Computed values

r²SCAN+rVV10 predicts that C18H18FNO (space group P-1, no. 2) has a ΔE_hull of 190 meV atom⁻¹, a cohesive energy (E_coh) of 4.99 eV atom⁻¹ and a density of 1.41 g/cm3.
r²SCAN+rVV10 gives C12H12Br2N8 (space group C2/c, no. 15) a ΔE_hull of 337 meV atom⁻¹, a cohesive energy (E_coh) of 4.71 eV atom⁻¹ and a density of 1.91 g/cm3.
r²SCAN gives PuPbSr2O6 (space group P21/c, no. 14) a ΔE_hull of 54 meV atom⁻¹, a cohesive energy (E_coh) of 5.32 eV atom⁻¹, a density of 7.48 g/cm3 and a ΔH_f (incl. SOC) of -2.670 eV atom⁻¹.
r²SCAN+U+rVV10 gives KNaCo2Cl6 (space group C2/c) a ΔE_hull of 82 meV atom⁻¹ and a density of 2.38 g/cm3.
r²SCAN+U gives MnZnO3 (space group R-3, no. 148) a ΔE_hull of 8 meV atom⁻¹ and a density of 5.72 g/cm3.
r²SCAN+U gives MnSeO3 (space group P21/c) a ΔE_hull of 0.0 meV atom⁻¹ and a density of 4.17 g/cm3.
r²SCAN+U gives NpMnPbO5 (space group P-1, no. 2) a ΔE_hull of 108 meV atom⁻¹ and a density of 7.65 g/cm3.
r²SCAN+rVV10 gives Bi3Se4Br (space group C2/m, no. 12) a ΔE_hull of 4 meV atom⁻¹, a cohesive energy (E_coh) of 3.00 eV atom⁻¹, a density of 7.37 g/cm3 and a ΔH_f (incl. SOC) of -0.416 eV atom⁻¹.